Simulation summary

r2SCAN predicts that LaAuOS (No. 4) has a hole eff. mass (b direction) of 1.4 m₀, a hole band mass in a direction inclined at 5° to [100] of 1.6 m₀ and a hole effective mass m$_h$* at 5° from the (001) normal of 9.3 m₀.
MACE-MPA-0 (machine-learned potential) gives B$_4$BiAsSb$_2$ (No. 38) a ΔH$_f$ of 0.43 eV/atom.
r²SCAN+SOC gives electrons in NdZnPO (R-3m) a S at carrier concentration 1e+18 cm⁻³ and T = 300 K of -604 μV K⁻¹, a S at carrier concentration 1e+19 cm⁻³ and T = 300 K of -406 μV K⁻¹, a S at carrier concentration 1e+20 cm⁻³ and T = 300 K of -212 μV K⁻¹ and a S at carrier concentration 1e+21 cm⁻³ and T = 300 K of -67 μV K⁻¹.
r2SCAN gives cesium hexachloroplumbate(IV) (No. 164) (remark: doubtful) a directional harmonic mean hole mass ⟨1/m$_h$*⟩⁻¹ of 2.528 m₀.
r²SCAN shifted to the HSE06 gap predicts that Na4SmDy3S8 (R-3m) (remark: 4f levels left out) has an E$_{onset}$ (direct absorption, α = 1/μm) of 3.90 eV, a calculated absorption onset relative to the band gap of 0.73 eV, an E$_{onset}$ (direct absorption, α = 10/μm) of 3.98 eV, a direct contribution to the absorption coefficient at 589 nm of 0.00 per μm and a limiting efficiency of a 0.5-micrometre-thick solar cell based on the direct absorption spectrum of 0.3 %.
r2SCAN predicts that MgSc$_2$SiO$_6$ (No. 148) has a CBM effective mass of 1.89 m₀.
optB88-vdW gives NaBaP$_3$O$_9$ (No. 19) a ΔH$_f$ of -2.57 eV/atom.
r²SCAN with hybrid band edges gives the a-Zr$_{0.9}$Al$_{0.1}$O$_{1.19}$N$_{0.51}$/GaN interface (remark: a learned potential made the glass) a valence-band offset ΔE$_v$ (barrier for holes) of -0.025 eV.
PET-OMAD-S (machine-learned potential) predicts that Mg$_2$Cd$_2$S$_3$Se (No. 160) has a ΔH$_f$ of -0.98 eV/atom.
r²SCAN+rVV10 predicts that a tetragonal Pt$_2$Si(101)/body-centered cubic W(110) junction has an interface separation energy of 3.85 J/m^2, a smallest cross-interface atomic separation of 2.56 Å and a ΔΦ (film relative to the substrate) of 0.0953 eV.
r²SCAN+rVV10 gives CI$_2$Se$_4$ (No. 33) (at 6 GPa) a CBM effective mass of 0.35 m₀.
r2SCAN predicts that Ba$_2$Y$_3$Si$_2$O$_8$F$_5$ (No. 32) has an average net Bader charge per Ba atom of 1.68 e, an average net Bader charge per Y atom of 2.34 e, an average net Bader charge per Si atom of 3.30 e, an average net Bader charge per O atom of -1.60 e and an average net Bader charge per F atom of -0.83 e.
r2SCAN predicts that Ba$_2$BiCmO$_6$ (No. 14) has a Ba-projected ⟨ω$_{ph}$⟩ of 92 cm-1, a Bi-projected ⟨ω$_{ph}$⟩ of 163 cm-1, an average phonon frequency ⟨ω⟩ for Cm atoms of 113 cm-1 and an O-projected ⟨ω$_{ph}$⟩ of 328 cm-1.
r2SCAN predicts that ZrRh$_5$Zn$_2$ (No. 139) has a n(Zr 4d) per atom summed over filled states of 2.9, a zirconium 4d band centre (filled states only, Fermi level at zero) of -2.85 eV, a n(Rh 4d) per atom summed over filled states of 8.4, a rhodium 4d band centre (filled states only, Fermi level at zero) of -2.45 eV, a n(Zn 3d) per atom summed over filled states of 10 and a zinc 3d band centre (filled states only, Fermi level at zero) of -7.01 eV.
r²SCAN+rVV10 gives RbCuZrTe2S (Cmcm) a L* value of 68, an a* of -3, a colour coordinate b* of 9 and a CIELAB chroma C* of 10.
r²SCAN with HSE06 band edges gives a missing F atom (v$_\text{F}$) in Ba$_3$Al$_2$F$_{12}$ (No. 58) (site 4g at 0.04 0.86 0) a charge-state transition level (0/+) referenced to the VBM of 7.13 eV, a charge-state transition level (0/+) under the CBM of 2.09 eV, a charge-state transition level (-/0) referenced to the VBM of 8.48 eV and a charge-state transition level (-/0) under the CBM of 0.73 eV.
HSE06+SOC gives electrons in ZnTi(SO4)3 (R3c) a S at carrier concentration 1e+18 cm⁻³ and T = 600 K of -777 μV K⁻¹, a S at carrier concentration 1e+19 cm⁻³ and T = 600 K of -579 μV K⁻¹, a S at carrier concentration 1e+20 cm⁻³ and T = 600 K of -380 μV K⁻¹ and a S at carrier concentration 1e+21 cm⁻³ and T = 600 K of -180 μV K⁻¹.
r2SCAN predicts that LaCoCuP$_2$ (No. 119) has an elastic constant C$_{11}$ of 217 GPa, an elastic constant C$_{12}$ of 42.9 GPa, an elastic constant C$_{13}$ of 78.1 GPa, an elastic constant C$_{33}$ of 124 GPa, an elastic constant C$_{44}$ of 48.4 GPa and an elastic constant C$_{66}$ of 67.3 GPa.
r2SCAN predicts that Ca$_3$AgSi$_3$ (No. 12) has an elastic constant C$_{44}$ of 46.5 GPa, an elastic constant C$_{55}$ of 41.9 GPa, an elastic constant C$_{66}$ of 42.2 GPa, an elastic constant C$_{15}$ of 4.0 GPa, an elastic constant C$_{25}$ of 5.0 GPa and an elastic constant C$_{35}$ of 8.5 GPa.
r2SCAN predicts that MoCr2MnB4 (Pmm2) has a ΔH$_f$ of -0.42 eV/atom.
r2SCAN predicts that Mg4RhCu3 (P4/mmm) has an absorptive part of the interband relative permittivity at 0.5 eV of 106, an absorptive part of the interband relative permittivity at 0.75 eV of 42, an absorptive part of the interband relative permittivity at 1 eV of 27, an absorptive part of the interband relative permittivity at 1.25 eV of 13, an absorptive part of the interband relative permittivity at 1.5 eV of 9.6 and an absorptive part of the interband relative permittivity at 2 eV of 12.
r2SCAN gives Ba$_3$Pd$_6$In$_5$ (No. 71) a reflectivity for light of wavelength 450 nm of 50 %, a reflectivity for light of wavelength 550 nm of 52 %, a reflectivity for light of wavelength 633 nm of 55 % and a reflectivity for light of wavelength 650 nm of 57 %.
r2SCAN predicts that P-phase NaNbO3 (Pbcm) has an optical permittivity ε$_{opt}$ of 4.93, a min ω$_{opt}$(Γ) of 15 cm-1, a max. Gamma-point phonon frequency (incl. LO/TO splitting) of 915 cm-1 and a mean infrared-active phonon frequency of 15 cm-1.
HSE06 predicts that Tl3Sb2AsTe6 (C2/m) has a calculated minimum direct band gap of 0.41 eV, a bandgap calculated with spin–orbit coupling (SOC) of 0.15 eV and a calculated min. direct gap (incl. SOC) of 0.15 eV.